First-principles data

Crystal  Symmetry  Method  ΔEf [eV atom⁻¹]  experimental value
Ni2Mg  Fd-3m  DFT-r2SCAN  -0.16  Ni2Mg (Ni2Mg type (C36), P63/mmc): formation enthalpy -55.3 kJ/mol (298 K)